wurtzite copper(I) iodide was studied in r²SCAN+D3(BJ), where its cell volume V equals 106.7 Å³ and its number of atoms in the cell equals 4.
Within PBEsol, Mn₅Au₃ (P4/mmm, #123) (remark: not the ground state) is found to have a cell volume V of 117.8 Å³ and a number of formula units Z of 1.
Within PBEsol, Mg₄GaSn (P4/mmm, #123) is found to have a cell volume V (Z = 1) of 143.3 Å³.
Within PBE, In2AlP2As (P3m1) is found to have a cell volume V of 153.6 Å³, a number of atoms in the cell of 6 and a volume per atom of 25.60 Å³.
delta-TiCu was studied in PBE, where its cell volume V equals 28.68 Å³, its number of atoms in the cell equals 2 and its volume per atom equals 14.34 Å³.
AuSbSe₂ (P3m1, #156) was studied in PBEsol, where its cell volume V (4 atoms) equals 114.0 Å³.
Within PBEsol, scandium oxyorthosilicate (Pnma, #62) is found to have a cell volume V of 407.1 Å³, a number of formula units Z of 4 and a volume per atom of 12.72 Å³.
Within PBEsol, CeAg₂In (Fm3̄m, #225) is found to have a cell volume V of 342.1 Å³ and a number of atoms in the cell of 16.
Sc5Ge3 (P63/mcm) was studied in r2SCAN, where its cell volume V equals 321.9 Å³, its number of formula units Z equals 2 and its volume per atom equals 20.12 Å³.
Within SevenNet-l3i5 (machine-learned potential), VPdAu₆ (C2/m, #12) is found to have a cell volume V of 276.2 Å³, a number of formula units Z of 2 and a volume per atom of 17.26 Å³.
Sc₂InN₃ (P3̄m1, #164) was studied in PW91, where its cell volume V (Z = 1) equals 72.59 Å³ and its volume per atom equals 12.10 Å³.
Within PBEsol, In₃Al₂Sb₃P₂ (C2/m, #12) is found to have a cell volume V of 453.4 Å³ and a number of formula units Z of 2.